Simulation summary

r2SCAN run on corundum (alumina), C–Cu complex (C_O–Cu_i) (remark: C_O–Cu_i(+7) may not be converged; the host may rearrange around C_O–Cu_i(+7); a level of C_O–Cu_i may be missing) finished: metastable transition level above valence band (+7/+6) = 0.19 eV
PBE0 run on rutile germanium dioxide, N–H complex (N_O–H_i) (remark: N_O–H_i(+4) may not be converged) finished: metastable transition level above valence band (+5/+4) = 0.46 eV
r2SCAN run on HfZrO4 (Pc), Y on Zr's site next to Y on Zr's site, an ordered alloy finished: metastable transition level above valence band (0/-1) = 0.22 eV, metastable transition level above valence band (-1/-2) = 0.18 eV
HSE06 run on gallium antimonide (GaSb), Te–vacancy complex (Te_Sb–V_Sb) (remark: the host may rearrange around Te_Sb–v_Sb(+2); Te_Sb–v_Sb can rearrange into a lower defect) finished: metastable transition level above valence band (+2/+1) = 0.26 eV, metastable transition level below conduction band (+2/+1) = 0.50 eV
r2SCAN run on cassiterite (tin dioxide), vacancy–vacancy complex (V_O–V_Sn) (remark: v_O–v_Sn can rearrange into a lower defect) finished: metastable transition level above valence band (0/-1) = 0.63 eV
HSE06 run on tetragonal strontium titanate, missing Sr atom (V_Sr) (remark: sensitive to the host's soft mode; the perfect host can distort, which the reference lacks; the host may rearrange around v_Sr(0)) finished: metastable transition level above valence band (0/-1) = 0.88 eV, metastable transition level below conduction band (0/-1) = 2.51 eV
r2SCAN run on monoclinic zirconia, Ga–Ge complex (Ga_Zr–Ge_Zr) (remark: a level of Ga_Zr–Ge_Zr may be missing) finished: metastable transition level above valence band (-1/-2) = 3.47 eV, metastable transition level above valence band (-2/-3) = 2.91 eV
r2SCAN run on hexagonal lanthanum oxide, Si–Zr complex (Si_La–Zr_La) (remark: the host may rearrange around Si_La–Zr_La(-2)) finished: metastable transition level above valence band (-1/-2) = 4.08 eV
HSE06 run on alpha-quartz silica (P3221), Hf–K complex (Hf_Si–K_i) (remark: the host may rearrange around Hf_Si–K_i(0); the host may rearrange around Hf_Si–K_i(-1)) finished: metastable transition level above valence band (0/-1) = 5.92 eV, metastable transition level below conduction band (0/-1) = 1.86 eV
HSE06 run on monoclinic gallium oxide, S–Li complex (S_O–Li_i) (remark: S_O–Li_i(+5) may not be converged) finished: metastable transition level above valence band (+5/+4) = 1.48 eV, metastable transition level below conduction band (+5/+4) = 2.71 eV
PBE0 run on zircon-type hafnium silicate, N–H complex (N_O–H_i) finished: metastable transition level above valence band (+2/+1) = 1.58 eV, metastable transition level above valence band (+1/0) = 1.53 eV
HSE06 run on cubic indium oxide, C–Mg complex (C_O–Mg_In) (remark: C_O–Mg_In(+5) may not be converged) finished: metastable transition level above valence band (+5/+4) = 2.22 eV, metastable transition level below conduction band (+5/+4) = 0.38 eV
HSE06 run on zinc selenide (ZnSe), vacancy–H complex (V_Zn–H_i) finished: metastable transition level above valence band (0/-1) = 0.27 eV, metastable transition level below conduction band (0/-1) = 2.15 eV
r2SCAN run on monoclinic IGZO (InGaZnO4) (P2/m), vacancy–H complex (V_In–H_i), long-range-ordered alloy (remark: the host may rearrange around v_In–H_i(+1); the host may rearrange around v_In–H_i(0)) finished: metastable transition level above valence band (+1/0) = 0.01 eV
r2SCAN run on β-silicon nitride (P63/m), Hf–vacancy complex (Hf_Si–V_Si) (remark: Hf_Si–v_Si(-4) may not be converged; Hf_Si–v_Si can rearrange into a lower defect) finished: metastable transition level above valence band (-3/-4) = 2.07 eV
HSE06 run on gallium nitride (GaN), Sc–Ga complex (Sc_Ga–Ga_i) (remark: Sc_Ga–Ga_i(+1) has rearranged away from the named sites; the host may rearrange around Sc_Ga–Ga_i(0)) finished: metastable transition level above valence band (+1/0) = 3.17 eV, metastable transition level below conduction band (+1/0) = 0.02 eV
HSE06 run on zinc oxide (ZnO), vacancy–H complex (V_O–H_i) (remark: the atom fills the vacancy) finished: metastable transition level above valence band (+2/+1) = 0.16 eV, metastable transition level below conduction band (+2/+1) = 2.37 eV
HSE06 run on HfO2 (Pca21), La on Hf's site next to Si on Hf's site (remark: some electrons of La_Hf–Si_Hf(-3) may be the host's own) finished: metastable transition level above valence band (-2/-3) = 5.19 eV, metastable transition level below conduction band (-2/-3) = 0.90 eV
r2SCAN run on zircon-type ZrSiO4, N–Y complex (N_O–Y_Zr) finished: metastable transition level above valence band (+3/+2) = 0.57 eV
r2SCAN run on anatase (titanium dioxide), Mg–vacancy complex (Mg_Ti–V_O) finished: metastable transition level above valence band (+1/0) = 0.15 eV
r2SCAN run on orthorhombic disilicon dinitride oxide (Si2N2O) (Cmc21), Al–C complex (Al_Si–C_N) finished: metastable transition level above valence band (+1/0) = -0.19 eV
HSE06 run on aluminum nitride (AlN), native N interstitial (N_i) finished: metastable transition level above valence band (-2/-3) = 4.20 eV, metastable transition level below conduction band (-2/-3) = 1.39 eV
r2SCAN run on wurtzite BeO (P63mc), Li on Be's site next to a vacancy of O finished: metastable transition level above valence band (-1/-2) = 8.44 eV